Simulation summary

Calculations on Ba2SiSe2S2 (space group P21/m) with r2SCAN+rVV10 yield a field gradient Vzz (Si) of -0.53 ×10²¹ V/m², a field gradient's asymmetry (Si) of 0.48, a field gradient Vzz (Se) of 22.8 ×10²¹ V/m² and a field gradient's asymmetry (Se) of 0.13.

With DFT-r2SCAN, we obtain for triclinic Al5Ba2RbSi3O16 (space group P1) a formation energy of -3.18 eV per atom.

With r2SCAN+rVV10, we obtain for I4/mmm Pr2O2Te(103) grown on F-43m GaAs(110) a work of separation of 0.594 J/m², a shortest distance across of 1.95 Å and an interface dipole of -1.06 eV.

Calculations on tetragonal Cu2AsO4 (space group I41/amd) with DFT-HSE06 yield a sizes of the largest moments within atomic spheres (Cu) of 0.40 μB.

With DFT-HSE06, we obtain for hexagonal Cs2Pb2CO3TeF2 (space group P-6m2) a calculated least direct gap of 2.07 eV.

Calculations on trigonal Ca2RaAs2 (space group P-3m1) with DFT-HSE06 yield a mean electron effective mass of 0.54 electron masses.

With r2SCAN+U, we obtain for tetragonal RhNiSr2O6 (space group I4/m) a gap slope with pressure of -9.9 meV/GPa, a calculated gap slope with log volume of 1.47 eV, a calculated least direct gap slope with log volume of 1.51 eV, a log moment slope with log volume of 0.23 and a hydrostatic bulk modulus of 148 GPa.

With r2SCAN+U+rVV10, we obtain for rhombohedral Mn2NiTl2O6 (space group R-3) a Curie temperature of 21 K, a mean field temperature of 112 K, a Curie Weiss temperature of -23 K and a magnon bandwidth of 30 meV.

Calculations on monoclinic DyRb3Cl6 (space group P21/c) with r2SCAN+rVV10 yield a hole mass (at 4° from the normal to the ab plane) of 6.5 m_e, a hole mass (along b) of 17 m_e and a hole mass (at 4° from a) of 24 m_e.

With r2SCAN0, we obtain for triclinic Sr7ZnZr8B16O48 (space group P1) (no spin) a volume of 11.9 Å³ per atom.

Calculations on tetragonal Ga2NiPd (space group P4/mmm) with DFT-PBEsol yield a resistivity at 300 K of 24.2 μΩ cm.

With r2SCAN+U, we obtain for cubic perovskite CoTlF3 an energy above hull of 0.0 meV/atom, a density of 7.52 g/cm³ and a formation energy with spin-orbit coupling of -2.171 eV/atom.

With r2SCAN with HSE06's shift, we obtain for amorphous Hf56La30Si14 oxide (remark: a learned potential made the glass) a calculated Tauc gap of 5.709 eV and a refractive index at 633 nm of 1.997.

With r2SCAN with HSE06 band edges, we obtain for an oxygen dopant on a nitrogen site in orthorhombic InMg2SbN4 (space group Pmn21) (site 2a at 0 0.68 0.63) a transition level above valence band (+1/0) of 2.21 eV and a transition level below conduction band (+1/0) of 0.03 eV.

With DFT-r2SCAN, we obtain for tetragonal magnesium thiogallate (space group I-4) a quadrupole coupling size (S) of 16.9 MHz and a highest NQR line (S) of 9.30 MHz.

With DFT-r2SCAN, we obtain for rhombohedral Co2La3 (space group R-3c) a states at the Fermi level of 0.58 per eV per atom.

With r2SCAN+rVV10, we obtain for monoclinic C7H11Cl4N2Sb (space group C2/c) a bulk modulus of 15 GPa.

Calculations on a manganese dopant on a gallium site complexed with a carbon dopant on a gallium site in wurtzite gallium nitride (space group P63mc) with DFT-HSE06 yield a binding energy (positive if they attract) (C_Ga(+1) + Mn_Ga(+2) → C_Ga–Mn_Ga(+3)) of 0.25 eV, a binding energy (positive if they attract) (C_Ga(+1) + Mn_Ga(+1) → C_Ga–Mn_Ga(+2)) of 0.22 eV, a binding energy (positive if they attract) (C_Ga(+1) + Mn_Ga(0) → C_Ga–Mn_Ga(+1)) of 0.38 eV and a binding energy (positive if they attract) (C_Ga(+1) + Mn_Ga(-1) → C_Ga–Mn_Ga(0)) of 0.81 eV.

With vdW-DF3-opt1, we obtain for orthorhombic SnNi4La (space group Cmmm) a density of states within about 0.2 eV of the Fermi level of 0.750 states/eV per atom.

With r2SCAN+SOC, we obtain for tetragonal Au2UGe2 (space group I4/mmm) (remark: not the ground state) a density of states within about 0.2 eV of the Fermi level of 0.443 states/eV per atom, a largest spin moment on one atom of 2.577 μB and a largest orbital moment on one atom, in size of 1.379 μB.

Calculations on orthorhombic WSrNa2F8 (space group Pmmm) with r2SCAN+U yield a hole mass (along c) of 4.0 m_e, a hole mass (along a) of 5.4 m_e and a hole mass (along b) of 8.5 m_e.

With r2SCAN+rVV10 with dielectric-dependent hybrid r2SCAN band edges, we obtain for I-42d CuInS2(101) on I-42d CuGaSe2(101), fit 2 (remark: not checked against measurements) a valence offset (film less substrate) of -0.19 eV and a conduction offset (film less substrate) of -0.35 eV.

Calculations on orthorhombic AlSr3Sb3 (space group Pnma) with r2SCAN+rVV10 yield a field gradient Vzz (Al) of -0.55 ×10²¹ V/m², a field gradient's asymmetry (Al) of 0.69, a quadrupole coupling size (Al) of 1.96 MHz and a highest NQR line (Al) of 0.546 MHz.

Calculations on PdSiSe3 (space group C2/m) with r2SCAN+rVV10 yield an elastic constant (C11) of 33.3 GPa, an elastic constant (C12) of 10.3 GPa, an elastic constant (C13) of 13.1 GPa, an elastic constant (C22) of 129 GPa, an elastic constant (C23) of 16.7 GPa and an elastic constant (C33) of 28.5 GPa.

Calculations on tetragonal Pd12GeBi3 (space group P4/mmm) with DFT-r2SCAN yield a colour CIELAB (L*) of 85, a colour CIELAB (a*) of 0.00, a colour CIELAB (b*) of 1 and a colour CIELAB (C*) of 2.

Calculations on monoclinic PtPdBr5 (space group C2/m) with r2SCAN+rVV10 yield a states at Fermi level with spin-orbit coupling of 0.18 per eV per atom.

Calculations on a chemically disordered alloy of ZnIn0.5Al1.5Te4 (space group I-4) with r2SCAN+rVV10 yield a mixing energy of 2.3 meV/atom, an interaction parameter of 0.043 eV per shared site, a density of 5.13 g/cm³ and a volume above Vegard's law of 0.0 %.

Calculations on tetragonal Hg2OS (space group I-42d) with DFT-r2SCAN yield a formation energy of -0.20 eV per atom.

With DFT-HSE06, we obtain for Cu2ZnSiSe2S2 (space group C2) a calculated least direct gap of 2.45 eV, a calculated band gap with spin-orbit coupling of 2.41 eV, a density of 4.62 g/cm³ and an energy above competing phases of 8 meV/atom.

With DFT-HSE06, we obtain for monoclinic CrScLa2S6 (space group P21/c) a calculated least direct gap of 2.04 eV.

Calculations on TiGeVO6 (space group P42nm) with r2SCAN+U yield a calculated band gap of 1.61 eV.

Calculations on glassy Ta2O5–Y2O3 (78 mol% Ta2O5, 22 mol% Y2O3) with r2SCAN+rVV10 (remark: a learned potential made the glass) yield a Cahill-Pohl minimum thermal conductivity at 300 K of 0.83 W/(m K), a Cahill-Pohl minimum thermal conductivity at high temperature of 0.91 W/(m K), a longitudinal speed of sound of 4.40 km/s and a transverse speed of sound of 2.33 km/s.